Calculated properties

Ca4P2O (space group I4/mmm) was studied in r²SCAN, where its electric field gradient Vzz at P equals -2.19 ×10²¹ V/m², its electric field gradient asymmetry η at the phosphorus nucleus equals 0.00, its electric field gradient Vzz at O equals 4.01 ×10²¹ V/m², its electric field gradient asymmetry η at the oxygen nucleus equals 0.00, its magnitude of the O quadrupole coupling constant equals 2.48 MHz and its highest zero-field quadrupole resonance frequency of the O nuclei equals 0.745 MHz.

monoclinic La2CoHfO6 (space group P21/c, monoclinic) (T = 600 K) was studied in r2SCAN+U, where its size of cubic forces relative to harmonic forces in per cent for classical thermal motion equals 21, its four-phonon percentage of the total scattering rate of heat-carrying phonons equals 11 and its percentage of lattice thermal conductivity from wave-like tunnelling equals 28.

tetragonal ordered In0.5Ga0.5Sb0.75As0.25 (space group P4mm, tetragonal) was studied in r²SCAN (remark: doubtful: the cell and its end members may not have kept one structure), where its mixing enthalpy with respect to P4/nmm InGaSb2 and P4/nmm InGaAs2 equals 22.32 meV per atom.

orthorhombic CaTa3ON5 (space group Iba2, orthorhombic) was studied in HSE, where its high-frequency dielectric constant ε∞ equals 7.79, its frequency of the lowest Γ-point optical mode equals 57 cm^-1 and its highest zone-centre vibrational frequency including the LO shift equals 920 cm^-1.